Computed values

compound  space group  system  theory  remark  result
CuAu-ordered AlGaN2  -  Al_i  r2SCAN with HSE06 band edges  further charges may be stable  unpaired electrons (charge +3) 0.00; unpaired electrons (charge +2) 1
ScYO2Se  P21/m  Y_Sc  r2SCAN with HSE06 band edges  -  unpaired electrons (charge +1) 1; unpaired electrons (charge 0) 0.00
Ba3HfF10  Cmcm  interstitial Ba  r2SCAN with HSE06 band edges  further charges may be stable  unpaired electrons (charge +2) 0.00; unpaired electrons (charge +1) 1; unpaired electrons (charge 0) 0.00
KNd(SO4)2·H2O  P21/c  V_K  r2SCAN with HSE06 band edges  further charges may be stable  unpaired electrons (charge 0) 1; unpaired electrons (charge -1) 0.00
Y2MoO12Se3  P-1  Y_Mo  r2SCAN with HSE06 band edges  further charges may be stable  unpaired electrons (charge +2) 1; unpaired electrons (charge -1) 0.00; unpaired electrons (charge -3) 0.00
BaSr2As2  P-3m1  As vacancy  r2SCAN+rVV10 with HSE06 band edges  further charges may be stable  unpaired electrons (charge +2) 1; unpaired electrons (charge +1) 0.00
BeMgSe2  I-42d  V_Se  r2SCAN with HSE06 band edges  further charges may be stable  unpaired electrons (charge +2) 0.00; unpaired electrons (charge +1) 1; unpaired electrons (charge 0) 0.00; unpaired electrons (charge -2) 0.00
zircon-type VScO4  -  Mo_V  r2SCAN with HSE06 band edges  further charges may be stable  unpaired electrons (charge +1) 0.00; unpaired electrons (charge 0) 1
CdK2O2  Pbcn  V_K  r2SCAN with HSE06 band edges  further charges may be stable  unpaired electrons (charge 0) 1; unpaired electrons (charge -1) 0.00
GaYS3  Ama2  V_S, Wyckoff site 4b, x = 0.25, y = 0.07, z = 0.71  r2SCAN+rVV10 with HSE06 band edges  -  unpaired electrons (charge +2) 0.00; unpaired electrons (charge 0) 0.00; unpaired electrons (charge -1) 1; unpaired electrons (charge -2) 0.00
Ba3Bi2P4O16  C2/c  Cl_O, Wyck. 8f, x/a = 0.07, y/b = 0.09, z/c = 0.05  r2SCAN with HSE06 band edges  -  unpaired electrons (charge +1) 0.00; unpaired electrons (charge 0) 1; unpaired electrons (charge -1) 0.00
phenacite-type Ge3N4  -  N_i  r2SCAN with HSE06 band edges  further charges may be stable  unpaired electrons (charge +3) 0.00; unpaired electrons (charge +1) 0.00; unpaired electrons (charge 0) 1; unpaired electrons (charge -1) 0.00; unpaired electrons (charge -3) 0.00
TaAlO4  C2/m  Co_Ta  r2SCAN with HSE06 band edges  -  unpaired electrons (charge +2) 4; unpaired electrons (charge +1) 3; unpaired electrons (charge 0) 2; unpaired electrons (charge -1) 5; unpaired electrons (charge -2) 4; unpaired electrons (charge -3) 3
AlGa3N4  Cm  Mg_Al  r2SCAN with HSE06 band edges  further charges may be stable  unpaired electrons (charge 0) 1; unpaired electrons (charge -1) 0.00